At the r2SCAN+rVV10 level, V2Mo2O11 (R-3m) shows an absolute value of the nuclear quadrupole coupling constant of molybdenum of 2.09 MHz and a highest Mo NQR frequency of 0.627 MHz. According to r2SCAN+rVV10, CoMnTe2 (P-4m2) has an absolute value of the nuclear quadrupole coupling constant of manganese of 8.24 MHz, a highest Mn NQR frequency of 2.44 MHz, a Te-site Vzz of 10.2 ×10²¹ V/m² and an EFG asymmetry (Te) of 0.02. At the r2SCAN+rVV10 level, K2CaPbSb2 (Ibam) shows an absolute value of the nuclear quadrupole coupling constant of antimony of 241 MHz and a highest Sb NQR frequency of 64.0 MHz. According to r²SCAN, GdCdTiSbO7 (Imma) has an absolute value of the nuclear quadrupole coupling constant of antimony of 98.5 MHz and a highest Sb NQR frequency of 28.0 MHz. According to r2SCAN+U+rVV10, cobalt hydroxyfluoride (R3m) has an absolute value of the nuclear quadrupole coupling constant of oxygen of 5.98 MHz, a highest O NQR frequency of 1.79 MHz, a H-site Vzz of 3.61 ×10²¹ V/m², an EFG asymmetry (H) of 0.00, an absolute value of the nuclear quadrupole coupling constant of hydrogen of 0.250 MHz and a highest H NQR frequency of 0.187 MHz. According to r²SCAN, HfTi2Rh (Immm) has an absolute value of the nuclear quadrupole coupling constant of titanium of 14.5 MHz, a highest Ti NQR frequency of 2.89 MHz, a Rh-site Vzz of 6.69 ×10²¹ V/m² and an EFG asymmetry (Rh) of 0.71. At the r²SCAN level, trirutile zinc tantalate shows an absolute value of the nuclear quadrupole coupling constant of tantalum of 752 MHz and a highest Ta NQR frequency of 158 MHz. At the r2SCAN+rVV10 level, KUAu2Sb2 (P-3m1) shows an absolute value of the nuclear quadrupole coupling constant of antimony of 286 MHz and a highest Sb NQR frequency of 85.9 MHz. At the r2SCAN+rVV10 level, CsHg2S2Br (Pmmn) shows an absolute value of the nuclear quadrupole coupling constant of bromine of 26.6 MHz and a highest Br NQR frequency of 13.4 MHz. At the r²SCAN level, Ti2TaV2B6 (Cmmm) shows an absolute value of the nuclear quadrupole coupling constant of tantalum of 781 MHz, a highest Ta NQR frequency of 167 MHz, a V-site Vzz of 2.22 ×10²¹ V/m², an EFG asymmetry (V) of 0.47, an absolute value of the nuclear quadrupole coupling constant of vanadium of 2.79 MHz and a highest V NQR frequency of 0.585 MHz. According to r2SCAN+U, triple perovskite barium nickel niobate has an absolute value of the nuclear quadrupole coupling constant of niobium of 6.57 MHz and a highest Nb NQR frequency of 1.09 MHz. At the r²SCAN level, Li3Ca2TaSe6 (C2/m) shows an absolute value of the nuclear quadrupole coupling constant of tantalum of 265 MHz and a highest Ta NQR frequency of 55.5 MHz. According to r²SCAN, Hf2TiCu2Zn5 (P4/mbm) has an absolute value of the nuclear quadrupole coupling constant of titanium of 5.71 MHz, a highest Ti NQR frequency of 1.22 MHz, a Cu-site Vzz of -4.19 ×10²¹ V/m², an EFG asymmetry (Cu) of 0.65, an absolute value of the nuclear quadrupole coupling constant of copper of 22.3 MHz and a highest Cu NQR frequency of 11.9 MHz. At the r²SCAN level, La2Al3Ge (P-6m2) shows an absolute value of the nuclear quadrupole coupling constant of germanium of 18.7 MHz and a highest Ge NQR frequency of 3.12 MHz. At the r2SCAN+rVV10 level, C12H10O2S2 (P2_1/c) shows an absolute value of the nuclear quadrupole coupling constant of sulfur of 25.7 MHz and a highest S NQR frequency of 13.1 MHz. At the r²SCAN level, NpNiAsN (P4/nmm) shows an absolute value of the nuclear quadrupole coupling constant of arsenic of 27.5 MHz, a highest As NQR frequency of 13.7 MHz, a N-site Vzz of 1.20 ×10²¹ V/m², an EFG asymmetry (N) of 0.00, an absolute value of the nuclear quadrupole coupling constant of nitrogen of 0.593 MHz and a highest N NQR frequency of 0.445 MHz.